Computed values

[r2SCAN+rVV10] Hg2P2O7·2H2O (space group P-1): cell volume V (34 atoms) = 368.6 Å³
[DFT-r2SCAN] Sr3Ta4O12 (space group Im-3): unit-cell volume (38 atoms) = 510.0 Å³
[DFT (LDA)] Nb4Rh4Sn3Sb (space group P-43m): conventional cell volume = 228.3 Å³, number of formula units Z = 1
[DFT-r2SCAN] CuGaCl4 (space group P-42c): unit-cell volume = 1293 Å³, number of atoms in the cell = 24
[r2SCAN+D3(BJ)] CdHgZn2S4 (space group I-42m): unit-cell volume = 353.4 Å³, number of formula units Z = 2
[DFT-PBEsol] Al4N2AsP (space group Cc): unit cell volume = 477.9 Å³, number of atoms in the cell = 32
[DFT (LDA)] YNaPb2S4 (space group P2/m): unit cell volume = 184.4 Å³, number of formula units Z = 1, volume per atom = 23.05 Å³
[DFT-r2SCAN] CaLa3Sn2 (space group P-3m1): conventional cell volume = 192.1 Å³, number of atoms in the cell = 6, volume per atom = 32.01 Å³
[DFT-r2SCAN] CaLa2S3F2 (space group P4/nmm): unit-cell volume (Z = 2) = 323.4 Å³
[MACE-MPA-0 (machine-learned potential)] Sr3Cu2O5 (space group Immm): cell volume = 287.9 Å³, number of atoms in the cell = 20
[DFT-r2SCAN] BiMg2O2(PO4) (space group Cmcm): conventional cell volume (Z = 4) = 492.4 Å³
[DFT-PBE] PdCd3 (space group Pm-3m): conventional cell volume (Z = 1) = 76.52 Å³, volume per atom = 19.13 Å³
[rVV10] CdAt2 (space group R-3m): unit cell volume (hexagonal axes) = 357.1 Å³, number of atoms in the cell = 9
[DFT-r2SCAN] Sr2Ir2CdSi (space group P4mm): volume of the unit cell (Z = 1) = 147.2 Å³
[DFT-PBEsol] Au2HgSnS2Te2 (space group Fmm2): cell volume = 891.4 Å³, number of formula units Z = 4
[DFT-PBEsol] CuInTeS (space group Cc): unit-cell volume = 396.8 Å³, number of formula units Z = 4